GGA-PBE gives TaVN2 [Pmm2] a volume of the unit cell of 39.42 Å³ and a number of atoms in the cell of 4.
HSE gives NdZnAsO [P4/nmm, tetragonal] a volume of the unit cell of 148.4 Å³ and a number of atoms in the cell of 8.
rVV10 predicts that θ-CuAl2 [I4/mcm, tetragonal] has a volume of the unit cell of 180.1 Å³ and a number of atoms in the cell of 12.
GGA-PBEsol gives BaMnO3 [P63mc, hexagonal] (remark: not the ground state) a volume of the unit cell (Z = 2) of 135.4 Å³.